AsLaNNi2 in Cmcm; DFT-r2SCAN; percent change of axes for 1 percent of volume (a): 0.28; percent change of axes for 1 percent of volume (b): 0.38; percent change of axes for 1 percent of volume (c): 0.33
Ge2Mg2Ru in C2/m; DFT-r2SCAN; resistivity times mean free path along worst axis: 26.7 ×10⁻¹⁶ Ω m²
C6MoTi5 in C2/m; DFT-r2SCAN; states at the Fermi level: 0.31 per eV per atom
Cu2HgSSnTe3 in Cm; DFT-r2SCAN (remark: without LO-TO splitting); highest zone-center phonon frequency: 289 cm⁻¹
H7OsRb3 in Fmm2; DFT-r2SCAN; mean Bader basin volume (Rb): 27.6 Å³; mean Bader basin volume (Os): 19.6 Å³; mean Bader basin volume (H): 9.6 Å³
Ag2CuTe4V in P-42m; GW (G₀W₀@r²SCAN); calculated band gap: 1.1 eV
N in Pd at 800 K; DFT-r2SCAN; free energy of segregation to grain boundaries: -0.311 eV; segregation energy at the deepest site: -0.595 eV; volume added per dissolved atom: 11.702 Å³
Cl6CuFe2 in Cc; r²SCAN+U+rVV10; mean Bader basin volume (Cu): 12.6 Å³; mean Bader basin volume (Fe): 12.9 Å³; mean Bader basin volume (Cl): 29.4 Å³
Rb2TlZnCl5 in I4/mcm; r²SCAN+rVV10 shifted to the HSE06 gap; refractive index at long wavelengths: 1.75; electronic permittivity: 3.08; refractive index at 589 nm: 1.79; birefringence at long wavelengths: 0.026; birefringence at 589 nm: 0.032; Abbe number: 34
F8K3Re in P6_3mc; DFT-r2SCAN; Neel temperature: 1.1 K; mean field temperature: 1.6 K; Curie Weiss temperature: -2.1 K; magnon bandwidth: 0.47 meV; fastest magnon speed: 0.24 km/s; slowest magnon speed: 0.18 km/s
CrMnRuSb in F-43m; DFT-r2SCAN; absorption of a small sphere in water (400 to 700 nm): 9.3 μm²/μm³; absorption of a small sphere in water (700 to 1350 nm): 3.8 μm²/μm³
Li2NiRh2O6 in C2/m; r²SCAN+U; states at the Fermi level: 0.29 per eV per atom
PdPtSc2 in P4/mmm; DFT-r2SCAN; elastic constant (C11): 198 GPa; elastic constant (C12): 97.2 GPa; elastic constant (C13): 113 GPa; elastic constant (C33): 186 GPa; elastic constant (C44): 50.3 GPa; elastic constant (C66): 34.1 GPa
LiCu6Al6 in Immm; DFT-r2SCAN; formation energy: -0.2 eV per atom
WSi2N4/SnS2 bilayer; r²SCAN+rVV10 with HSE06 band edges; electron barrier from the lower sheet into the upper: 1.96 eV
C20H28N8Na2NiO6 in P-1, (0 0 1) face, top layer N (out of CN), then a half layer of H, C (out of CN), a half layer of H, C, N (out of CN), a half layer of H, H, C, N, C (out of CN) and H; r²SCAN+rVV10; filled surface states above valence top: 0.11 eV; tensile surface stress averaged over directions: 0.0 N/m
B10Bi5O24Tl in P-1; HSE06+D3; calculated band gap: 3.2 eV
C2TaZr in R-3m; DFT-r2SCAN; plasma energy: 6.2 eV; root mean square Fermi speed: 0.81 ×10⁶ m/s; coupling weighted logarithmic mean phonon energy: 30 meV; coupling weighted root mean square phonon energy: 46 meV; lambda times mean square phonon energy: 1200 meV²; phonon energy below which half of lambda lies: 26 meV
C3H7NO2 in Pna2_1; r²SCAN+rVV10; electron density of states mass: 11 m_e; effective density of conduction states at 300 K: 9.5e+20 per cm³; distance to the next conduction band: 0.00 eV; hole mass: 5.2 m_e; hole density of states mass: 4.4 m_e; effective density of valence states at 300 K: 2.3e+20 per cm³
Ba2S3 in Cm; r²SCAN+rVV10; electrons per atom (filled shells, Ba 5p): 6.0; band centre from the valence band top (filled shells, Ba 5p): -12.19 eV; electrons per atom (filled shells, S 3p): 5.0; band centre from the valence band top (filled shells, S 3p): -1.89 eV
Zr3VN2 in Amm2; MS-PBEl (remark: doubtful: it includes the strain energy of another functional's geometry); formation energy: -1.1 eV per atom
NScZr3 in Pm-3m; DFT-r2SCAN; net magnetic moment: 0.0 μB per atom
CdHg2MgSe4 in I-42m, at 300 K; r²SCAN+rVV10; lattice thermal conductivity (a): 0.68 W/(m K); lattice thermal conductivity (b): 0.68 W/(m K); lattice thermal conductivity (c): 0.36 W/(m K)
MgRh2V in P4/mmm; r²SCAN with spin–orbit coupling; orbital moments (spins along a, V): 0.003 μB
InGeTe2 in R-3m, (10-11) surface, ending in half a plane of Ge over Te; r²SCAN+rVV10; outer atoms move out from slab middle (Ge): -0.19 Å
ordered Mg0.5Hg0.5S in P3m1, mercury antisite on the magnesium site; DFT-HSE06 (remark: further charges may be stable); transition level above valence band (+4/0): 0.09 eV; transition level below conduction band (+4/0): 1.64 eV
Ba2GaPt in R3m; DFT-PBEsol; volume: 37 Å³ per atom
Al13Ba7 in P-3m1; DFT-r2SCAN; absorption of a small sphere in water (400 to 700 nm): 15 μm²/μm³; absorption of a small sphere in water (700 to 1350 nm): 5.2 μm²/μm³
AgCu3 in Pmma; DFT-r2SCAN (remark: metallic, and in good metals electrons carry most of the heat); electronic thermal conductivity by Wiedemann Franz at 300 K: 310 W/(m K); bulk over shear modulus: 3.24; longitudinal sound speed: 4.57 km/s; transverse sound speed: 2.14 km/s; mean sound speed: 2.40 km/s; Debye temperature: 305 K; minimum lattice thermal conductivity: 0.89 W/(m K)
Ga3BN2P2 in P3m1; SevenNet-l3i5 (machine-learned potential); lowest optical phonon at the zone centre (negative if imaginary): 46.16 cm⁻¹
Pb3U in Pm-3m; DFT-r2SCAN; reflectance (450 nm): 62 %; reflectance (550 nm): 68 %; reflectance (633 nm): 72 %; reflectance (650 nm): 71 %
Ag2Cl5Cu2 in P2_1/m; r²SCAN+U+rVV10; formation energy: -0.6 eV per atom